NdAl3(BO3)4 (R32)
functional: r2SCAN meta-GGA
electron band mass: 3.00 mₑ

ordered GaTa0.25Nb0.75O4 (#5), uniaxial strain ∥ [001]: -3.6%
functional: DFT (PBEsol)
electron band mass: 1.15 mₑ

Ba4MgU3O12 (#12)
functional: r2SCAN+U
electron band mass: 3.80 mₑ

K2LiInCl6 (#164)
functional: DFT (PBEsol)
electron band mass: 0.57 mₑ

Au4Zr2Se3S3 (Cm)
functional: HSE06 hybrid DFT
remark: doubtful
electron band mass: 0.94 mₑ

LiCmTiO4 (#129)
functional: r2SCAN meta-GGA
electron band mass: 0.92 mₑ

YAgSe2 (#12)
functional: DFT (PBEsol)
electron band mass: 0.94 mₑ

Na3MnF6 (#14)
functional: r2SCAN+U
electron band mass: 17.00 mₑ

AgBiPtS3 (#19)
functional: r2SCAN meta-GGA
electron band mass: 0.78 mₑ

K2CeBiSe4 (#10)
functional: r2SCAN+rVV10
electron band mass: 0.42 mₑ

Ba2ZnHfS5 (#36)
functional: r2SCAN+rVV10
electron band mass: 0.53 mₑ

Ag3ZnF6 (P21/c)
functional: r2SCAN meta-GGA
electron band mass: 34.00 mₑ

In5BrCl4 (I4/m)
functional: r2SCAN+rVV10
electron band mass: 0.46 mₑ

Cs2TiF2I4 (C2/m)
functional: DFT-LDA
remark: doubtful
electron band mass: 1.18 mₑ

Ba2ScBiO6 (#148)
functional: r2SCAN meta-GGA
electron band mass: 0.53 mₑ

ordered Zr0.5Ti0.5IrBi (#6)
functional: r2SCAN meta-GGA
electron band mass: 0.17 mₑ

C14H13N3O3 (#9)
functional: r2SCAN+rVV10
electron band mass: 6.10 mₑ

Sr7Mn4O15 (P21/c)
functional: r2SCAN+U
electron band mass: 6.30 mₑ

MgBe7S5Se3 (#156)
functional: GAM
electron band mass: 0.52 mₑ

ordered In0.375Ga0.625P0.5As0.5 (#8)
functional: HSE06 hybrid DFT
electron band mass: 0.09 mₑ

In4Al2P5As (#156), biaxially strained by +0.8% in the (0001) plane
functional: HSE06 hybrid DFT
electron band mass: 0.12 mₑ

Sr2FeNbO6 (#225)
functional: r2SCAN+U
electron band mass: 2.10 mₑ

KBiSTe (R3m)
functional: DFT-LDA
electron band mass: 0.15 mₑ

C8H24Cl4N2Pb (#36)
functional: r2SCAN+rVV10
electron band mass: 0.73 mₑ

CuAlSe2 (#84)
functional: HSE06 hybrid DFT
remark: doubtful: the result may have an error that comes from the set-up or the analysis
electron band mass: 1.30 mₑ

ordered Ba0.75Sr0.25Te (#65)
functional: r2SCAN+rVV10
electron band mass: 0.39 mₑ

Pb4CdS3Se2 (R3m)
functional: r2SCAN meta-GGA
remark: doubtful
electron band mass: 0.18 mₑ

CuC4ONH7Cl (#12)
functional: r2SCAN+rVV10
electron band mass: 3.80 mₑ

K3MoCl6 (P21/c)
functional: r2SCAN+U+rVV10
electron band mass: 8.70 mₑ

KCoTiSe3 (#11)
functional: r2SCAN meta-GGA
electron band mass: 1.20 mₑ

BaLaFeSnO6 (Pc)
functional: DFT (PBEsol)
remark: not the ground state
electron band mass: 2.08 mₑ

Au3Al2GaSe6 (C2/m)
functional: WC
electron band mass: 0.13 mₑ